## Co1 Cu2 Fe3 O24 P6 (space group P1, #1)
r2SCAN+U results
energy above hull: 96 meV/atom
states at Fermi level: 0.21 per eV per atom
unenhanced Sommerfeld coefficient: 18.4 mJ/(mol K²)
density: 3.56 g/cm³

## Nd2Al3Ge4 (space group Cmce)
r2SCAN results
energy above hull: 55 meV/atom
states at Fermi level: 0.23 per eV per atom
unenhanced Sommerfeld coefficient: 4.95 mJ/(mol K²)
density: 6.04 g/cm³

## Ge1 La1 Ni2 Sn1 (space group P4/nmm, #129)
r2SCAN results
energy above hull: 0.0 meV/atom
cohesive energy: 4.72 eV/atom
states at Fermi level: 0.62 per eV per atom
unenhanced Sommerfeld coefficient: 7.30 mJ/(mol K²)
density: 8.01 g/cm³
formation energy with spin-orbit coupling: -0.642 eV/atom

## Mn2 Ni5 Si1 (space group Pbam, #55)
r2SCAN results
energy above hull: 24 meV/atom
cohesive energy: 4.65 eV/atom
states at Fermi level: 0.33 per eV per atom
unenhanced Sommerfeld coefficient: 6.24 mJ/(mol K²)
density: 7.93 g/cm³

## Ge3 Ir4 Mg1 Y2 (space group P-4m2, #115)
r2SCAN results
energy above hull: 52 meV/atom
cohesive energy: 5.81 eV/atom
states at Fermi level: 0.50 per eV per atom
unenhanced Sommerfeld coefficient: 11.7 mJ/(mol K²)
density: 10.99 g/cm³
formation energy with spin-orbit coupling: -0.786 eV/atom

## V5Ge2As (space group I4/mcm)
r2SCAN results
energy above hull: 91 meV/atom
cohesive energy: 4.64 eV/atom
states at Fermi level: 0.77 per eV per atom
unenhanced Sommerfeld coefficient: 14.56 mJ/(mol K²)
density: 7.18 g/cm³

## B2 In1 Rh5 Zn2 (space group P4/mbm, #127)
r2SCAN results
energy above hull: 83 meV/atom
cohesive energy: 4.90 eV/atom
states at Fermi level: 0.26 per eV per atom
unenhanced Sommerfeld coefficient: 6.2 mJ/(mol K²)
density: 9.90 g/cm³

## As1 Ge1 Ni6 (space group P4/mmm, #123)
r2SCAN results
energy above hull: 33 meV/atom
cohesive energy: 4.52 eV/atom
states at Fermi level: 0.49 per eV per atom
unenhanced Sommerfeld coefficient: 9.28 mJ/(mol K²)
density: 9.35 g/cm³

## B3 Mn7 Y2 (space group P6/mmm, #191)
r2SCAN results
energy above hull: 66 meV/atom
cohesive energy: 4.36 eV/atom
states at Fermi level: 0.56 per eV per atom
unenhanced Sommerfeld coefficient: 15.8 mJ/(mol K²)
density: 6.21 g/cm³

## Au2 Pd1 Sc4 Zn1 (space group R-3m, #166)
r2SCAN results
energy above hull: 6 meV/atom
cohesive energy: 4.33 eV/atom
states at Fermi level: 0.59 per eV per atom
unenhanced Sommerfeld coefficient: 11.12 mJ/(mol K²)
density: 8.23 g/cm³
formation energy with spin-orbit coupling: -0.783 eV/atom

## Ba6P3S (space group P21/c)
r2SCAN+rVV10 results
energy above hull: 108 meV/atom
cohesive energy: 4.06 eV/atom
states at Fermi level: 0.30 per eV per atom
unenhanced Sommerfeld coefficient: 7.1 mJ/(mol K²)
density: 4.20 g/cm³

## Pd1 Sb1 Si1 (space group P2_1/c, #14)
r2SCAN results
energy above hull: 90 meV/atom
cohesive energy: 4.02 eV/atom
states at Fermi level: 0.07 per eV per atom
unenhanced Sommerfeld coefficient: 0.51 mJ/(mol K²)
density: 7.24 g/cm³
formation energy with spin-orbit coupling: -0.251 eV/atom

## Eu1 I3 Sb1 Yb2 (space group P4/mmm, #123)
r2SCAN+rVV10 results
energy above hull: 30 meV/atom
cohesive energy: 3.57 eV/atom
states at Fermi level: 0.10 per eV per atom
unenhanced Sommerfeld coefficient: 1.68 mJ/(mol K²)
density: 6.55 g/cm³
formation energy with spin-orbit coupling: -1.529 eV/atom

## Ga2 Pt2 Y1 (space group P4/nmm, #129)
r2SCAN results
energy above hull: 5 meV/atom
cohesive energy: 5.28 eV/atom
states at Fermi level: 0.48 per eV per atom
unenhanced Sommerfeld coefficient: 5.70 mJ/(mol K²)
density: 11.26 g/cm³
formation energy with spin-orbit coupling: -1.033 eV/atom

## Mo1 Ni1 Ru2 (space group P4/mmm, #123)
r2SCAN results
energy above hull: 49 meV/atom
cohesive energy: 5.72 eV/atom
states at Fermi level: 0.56 per eV per atom
unenhanced Sommerfeld coefficient: 5.28 mJ/(mol K²)
density: 11.2 g/cm³

## Pd7 Zr3 (space group C2/m, #12)
r2SCAN results
energy above hull: 60 meV/atom
cohesive energy: 5.33 eV/atom
states at Fermi level: 0.51 per eV per atom
unenhanced Sommerfeld coefficient: 12.1 mJ/(mol K²)
density: 10.22 g/cm³

## ZrCoGa (space group P-62m)
r2SCAN results
energy above hull: 5 meV/atom
cohesive energy: 4.94 eV/atom
states at Fermi level: 0.60 per eV per atom
unenhanced Sommerfeld coefficient: 4.23 mJ/(mol K²)
density: 7.86 g/cm³

## Au2 In5 Ti4 (space group P2/m, #10)
r2SCAN results
energy above hull: 46 meV/atom
cohesive energy: 3.71 eV/atom
states at Fermi level: 0.44 per eV per atom
unenhanced Sommerfeld coefficient: 11.4 mJ/(mol K²)
density: 8.95 g/cm³
formation energy with spin-orbit coupling: -0.311 eV/atom

## La2 Ni16 Zn1 (space group R3m, #160)
r2SCAN results
energy above hull: 24 meV/atom
cohesive energy: 4.56 eV/atom
states at Fermi level: 1.03 per eV per atom
unenhanced Sommerfeld coefficient: 46.0 mJ/(mol K²)
density: 8.72 g/cm³

## Rh4SbAs3 (space group Pm)
r2SCAN results
energy above hull: 40 meV/atom
cohesive energy: 4.62 eV/atom
states at Fermi level: 0.44 per eV per atom
unenhanced Sommerfeld coefficient: 8.32 mJ/(mol K²)
density: 9.59 g/cm³
formation energy with spin-orbit coupling: -0.499 eV/atom

## Co2 Mg1 Ti1 (space group P4/mmm, #123)
r2SCAN results
energy above hull: 122 meV/atom
cohesive energy: 4.05 eV/atom
states at Fermi level: 0.26 per eV per atom
unenhanced Sommerfeld coefficient: 2.40 mJ/(mol K²)
density: 6.00 g/cm³

## Ir6 Nb1 W1 (space group P-6m2, #187)
r2SCAN results
energy above hull: 0.0 meV/atom
cohesive energy: 7.68 eV/atom
states at Fermi level: 0.44 per eV per atom
unenhanced Sommerfeld coefficient: 8.24 mJ/(mol K²)
density: 20.3 g/cm³
formation energy with spin-orbit coupling: -0.522 eV/atom

## CoBi2 (space group C2/m)
r2SCAN+rVV10 results
energy above hull: 207 meV/atom
cohesive energy: 3.15 eV/atom
states at Fermi level: 0.56 per eV per atom
unenhanced Sommerfeld coefficient: 3.96 mJ/(mol K²)
density: 11.1 g/cm³
formation energy with spin-orbit coupling: 0.250 eV/atom

## Fe3 Ta5 (space group P6_3/mcm, #193)
r2SCAN results
energy above hull: 165 meV/atom
cohesive energy: 6.63 eV/atom
states at Fermi level: 0.90 per eV per atom
unenhanced Sommerfeld coefficient: 16.96 mJ/(mol K²)
density: 14.42 g/cm³
formation energy with spin-orbit coupling: 0.079 eV/atom

## Al1 La2 Pd1 (space group R3m, #160)
r2SCAN results
energy above hull: 91 meV/atom
cohesive energy: 4.45 eV/atom
states at Fermi level: 0.93 per eV per atom
unenhanced Sommerfeld coefficient: 8.80 mJ/(mol K²)
density: 6.73 g/cm³

## Hf1 Ni1 Pd1 Sn1 (space group F-43m, #216)
r2SCAN results
energy above hull: 124 meV/atom
cohesive energy: 5.15 eV/atom
states at Fermi level: 0.43 per eV per atom
unenhanced Sommerfeld coefficient: 4.00 mJ/(mol K²)
density: 11.66 g/cm³
formation energy with spin-orbit coupling: -0.548 eV/atom

## ordered Sr0.5Ca2.5Zn2 (space group P4/mmm, #123)
r2SCAN results
energy above hull: 30 meV/atom
cohesive energy: 1.98 eV/atom
states at Fermi level: 0.75 per eV per atom
unenhanced Sommerfeld coefficient: 8.80 mJ/(mol K²)
density: 3.16 g/cm³

## Ba1 In3 Mg2 (space group Cmcm, #63)
r2SCAN results
energy above hull: 91 meV/atom
cohesive energy: 2.44 eV/atom
states at Fermi level: 0.56 per eV per atom
unenhanced Sommerfeld coefficient: 7.86 mJ/(mol K²)
density: 5.09 g/cm³

## Bi2 Ca1 Pd7 (space group I4/mmm, #139)
r2SCAN results
energy above hull: 64 meV/atom
cohesive energy: 3.87 eV/atom
states at Fermi level: 0.23 per eV per atom
unenhanced Sommerfeld coefficient: 5.5 mJ/(mol K²)
density: 10.37 g/cm³
formation energy with spin-orbit coupling: -0.299 eV/atom

## Al3 C8 V12 (space group P6_3/mcm, #193)
r2SCAN results
energy above hull: 0.0 meV/atom
cohesive energy: 6.19 eV/atom
states at Fermi level: 0.45 per eV per atom
unenhanced Sommerfeld coefficient: 24.6 mJ/(mol K²)
density: 5.28 g/cm³

## MoNi5Rh6 (space group Cmmm)
r2SCAN results
energy above hull: 55 meV/atom
cohesive energy: 5.17 eV/atom
states at Fermi level: 0.86 per eV per atom
unenhanced Sommerfeld coefficient: 24.2 mJ/(mol K²)
density: 10.97 g/cm³

## Ba2 Ni1 Pd1 Sb2 (space group P-6m2, #187)
r2SCAN+rVV10 results
energy above hull: 81 meV/atom
cohesive energy: 4.08 eV/atom
states at Fermi level: 0.62 per eV per atom
unenhanced Sommerfeld coefficient: 8.76 mJ/(mol K²)
density: 6.56 g/cm³
formation energy with spin-orbit coupling: -0.850 eV/atom